Calculated properties

With r2SCAN meta-GGA, we obtain for orthorhombic Ag2ZnGa3 (Pmm2) a distance to the convex hull of 138 meV/atom, an atomization energy per atom of 2.51 eV/atom, a D(E_F) of 0.30 per eV per atom, a band value of the electronic specific heat coefficient of 4.26 mJ/(mol K²) and a D_calc of 7.80 g/cm^3.
Calculations on orthorhombic Mn2CoAl2B2 (Cmmm) with PBEsol, harmonic yield an edge ratio ν_high/ν_low of the lowest-frequency vibrational band gap calculated with PBEsol (1 if no gap opens) of 1.2, a PBEsol zero-point energy of 71.9 meV/atom, a harmonic lattice entropy at 298 K from PBEsol phonons of 112.7 J/(mol K) and a volumetric heat capacity at 298 K (PBEsol, harmonic approximation) of 3.24 MJ/(m³·K).
Calculations on hexagonal Sc5Sn3Se (P6_3/mcm) with r2SCAN meta-GGA yield a distance to the convex hull of 0.0 meV/atom, an atomization energy per atom of 4.63 eV/atom, a D(E_F) of 0.63 per eV per atom, a band value of the electronic specific heat coefficient of 13.32 mJ/(mol K²), a D_calc of 5.44 g/cm^3 and a ΔH_f (incl. SOC) of -1.024 eV/atom.
With r2SCAN meta-GGA, we obtain for BaCaGa (I4mm) a distance to the convex hull of 46 meV/atom, an atomization energy per atom of 2.65 eV/atom, a D(E_F) of 0.29 per eV per atom, a band value of the electronic specific heat coefficient of 2.07 mJ/(mol K²) and a D_calc of 3.77 g/cm^3.
Calculations on monoclinic La6SiP2Te3 (C2/m) with r2SCAN+rVV10 yield a distance to the convex hull of 2 meV/atom, an atomization energy per atom of 5.47 eV/atom, a D(E_F) of 0.39 per eV per atom, a band value of the electronic specific heat coefficient of 11.2 mJ/(mol K²), a D_calc of 5.81 g/cm^3 and a ΔH_f (incl. SOC) of -1.735 eV/atom.
Calculations on monoclinic ordered YTe0.25Se0.25S0.5 (P2/m) with r2SCAN meta-GGA yield a distance to the convex hull of 33 meV/atom, an atomization energy per atom of 5.41 eV/atom, a D(E_F) of 0.30 per eV per atom, a band value of the electronic specific heat coefficient of 1.40 mJ/(mol K²), a D_calc of 5.45 g/cm^3 and a ΔH_f (incl. SOC) of -2.013 eV/atom.
Calculations on NaCl-type BaSe with DFT (PBEsol) yield a mean coefficient of linear thermal expansion at T = 300 K of 13.92 10⁻⁶/K, a Grüneisen γ(300 K) of 1.459, a heat capacity at constant pressure (300 K) of 49.84 J/(mol K) and a S_298.15 of 91.42 J/(mol K). Experiment gives BaSe (Fm-3m) a standard entropy of 89.6 J/(mol K) (298 K).
Calculations on triclinic La2Sn3 (P-1) with r2SCAN meta-GGA yield a distance to the convex hull of 0.0 meV/atom, an atomization energy per atom of 4.37 eV/atom, a D(E_F) of 0.43 per eV per atom, a band value of the electronic specific heat coefficient of 5.10 mJ/(mol K²), a D_calc of 6.96 g/cm^3 and a ΔH_f (incl. SOC) of -0.840 eV/atom.
With r2SCAN meta-GGA, we obtain for ScFeB4 (Pbam) a distance to the convex hull of 0.0 meV/atom, an atomization energy per atom of 6.21 eV/atom, a D(E_F) of 0.25 per eV per atom, a band value of the electronic specific heat coefficient of 3.48 mJ/(mol K²) and a D_calc of 4.66 g/cm^3.
Calculations on PrCu3Fe4O12 (Im-3) with r2SCAN+U yield a heat capacity C_v at 50 K of 36 J/(mol K), a heat capacity C_v at 100 K of 134 J/(mol K), a heat capacity C_v at 200 K of 296 J/(mol K), a heat capacity C_v at 298 K of 382 J/(mol K), a heat capacity C_v at 600 K of 464 J/(mol K) and a heat capacity C_v at 1000 K of 486 J/(mol K).
With r2SCAN meta-GGA, we obtain for monoclinic Ba(O2)3 (C2/c) a static bulk modulus of 24 GPa, a bulk modulus of elasticity at 0 K of 21 GPa, a bulk modulus of elasticity at 300 K of 14 GPa, a Cp at 300 K of 154.0 J/(mol K) and a mass-specific heat capacity at 300 K of 0.659 kJ/(kg K).
With PBEsol+DMFT, we obtain for SrPdZnAsSb (P4/nmm) an electronic specific-heat coefficient γ of 5.715 mJ/(mol K²).